Calculated properties

Y₅RhZn₄ [P4/mmm] was studied in DFT (r2SCAN), where its unit-cell volume (10 atoms) equals 220.7 Å³. Within HISS, zinc aluminum selenide [I4̄2m] is found to have a unit-cell volume of 333.3 Å³, a number of atoms in the cell of 14 and a volume per atom of 23.81 Å³. RbKAgP [Ama2] was studied in DFT (PBEsol), where its unit-cell volume equals 462.2 Å³ and its number of atoms in the cell equals 16. Within SevenNet-0 (machine-learned potential), BaSrHfNbO₆ [F4̄3m] is found to have a unit-cell volume of 570.5 Å³ and a number of formula units Z of 4. La3YN [Pm-3m] was studied in DFT (PBEsol), where its unit-cell volume (5 atoms) equals 135.5 Å³ and its volume per atom equals 27.10 Å³. Ni₂Bi₂S₃Se₃ [R3] was studied in r2SCAN+rVV10, where its unit-cell volume (hexagonal axes) equals 656.2 Å³ and its number of formula units Z equals 3. Within rVV10, C₅H₄N₂O₃Te₂ [P1̄] (remark: doubtful: the cell isn't fully relaxed) is found to have a unit-cell volume (32 atoms) of 432.7 Å³ and a volume per atom of 13.52 Å³. WMoSe2Te2 [Cm] was studied in rVV10, where its unit-cell volume equals 290.5 Å³, its number of atoms in the cell equals 12 and its volume per atom equals 24.21 Å³. LiCd₂GaS₄ [I4̄2m] was studied in r2SCAN+rVV10, where its unit-cell volume equals 358.1 Å³, its number of atoms in the cell equals 16 and its volume per atom equals 22.38 Å³. Within hybrid DFT (HSE06), Ta₄AlC₃ MAX phase is found to have a unit-cell volume (Z = 2) of 201.9 Å³. Within HSEsol, Sr₇PtGa₁₆Te₁₆Se₁₆ [P2] is found to have a unit-cell volume (Z = 1) of 1622 Å³ and a volume per atom of 28.97 Å³. Within DFT (PBE), RbBi2 [Fd-3m] is found to have a unit-cell volume of 916.7 Å³ and a number of atoms in the cell of 24. Ca2N [R-3m] was studied in DFT (r2SCAN), where its unit-cell volume (hexagonal axes) equals 217.0 Å³ and its number of atoms in the cell equals 9. Within DFT (PBE), RbTbTe₂ [P6₃/mmc] is found to have a unit-cell volume of 305.5 Å³, a number of atoms in the cell of 8 and a volume per atom of 38.19 Å³. inverse Heusler Mn2CoSi [F-43m] was studied in DFT (r2SCAN) (remark: doubtful), where its unit-cell volume (Z = 4) equals 179.5 Å³ and its volume per atom equals 11.22 Å³. InGaN₂ [Cmmm] was studied in DFT (PBEsol), where its unit-cell volume (16 atoms) equals 183.6 Å³. Within DFT (PBEsol), vanadium hemicarbide [R3̄m] is found to have a unit-cell volume (hexagonal axes, 9 atoms) of 96.87 Å³. Within DFT (r2SCAN), NbFe2P2 [I4/mmm] is found to have a unit-cell volume (Z = 2) of 120.2 Å³. GaMoO₃ [P2₁/m] was studied in r2SCAN+U+rVV10, where its unit-cell volume equals 125.1 Å³ and its number of formula units Z equals 2. LaAg₂GeSi [I4mm] was studied in DFT-LDA, where its unit-cell volume equals 192.5 Å³ and its number of formula units Z equals 2. Within DFT (r2SCAN), wurtzite cadmium monosulfide [P6₃mc] is found to have a unit-cell volume of 101.9 Å³ and a number of formula units Z of 2. Ga₄AlN₂As₃ [R3m] was studied in DFT (PBEsol), where its unit-cell volume (hexagonal axes) equals 534.7 Å³ and its number of atoms in the cell equals 30. SnSi3 [P-4m2] was studied in r2SCAN+rVV10, where its unit-cell volume (4 atoms) equals 93.28 Å³ and its volume per atom equals 23.32 Å³. Within r2SCAN+rVV10, RbTbCdTe₃ [Cmcm] is found to have a unit-cell volume of 843.8 Å³ and a number of formula units Z of 4. Ga3NAs2 [P3m1] was studied in DFT (PBEsol), where its unit-cell volume (6 atoms) equals 112.6 Å³ and its volume per atom equals 18.76 Å³. Within DFT (PBEsol), V₃Cr₃Si₂ [R32] is found to have a unit-cell volume (hexagonal axes, Z = 3) of 282.5 Å³. Within DFT-LDA, calcium disulphide [Immm] is found to have a unit-cell volume (6 atoms) of 130.5 Å³. IrRuSe₄ [P2₁/c] was studied in MACE-MPA-0 (machine-learned potential), where its unit-cell volume (Z = 2) equals 219.8 Å³. MoCoNi2 [F-43m] was studied in SevenNet-l3i5 (machine-learned potential), where its unit-cell volume (Z = 4) equals 192.1 Å³. Within DFT (PBEsol), Fe₃Pt [P6₃/mmc] is found to have a unit-cell volume of 198.1 Å³ and a number of atoms in the cell of 16. MgSnSeTe [Ima2] was studied in DFT (r2SCAN), where its unit-cell volume equals 458.0 Å³ and its number of atoms in the cell equals 16. BaAl₂Te₄ [P4/nbm] was studied in PET-OMAD-S (machine-learned potential), where its unit-cell volume equals 475.7 Å³, its number of formula units Z equals 2 and its volume per atom equals 33.98 Å³.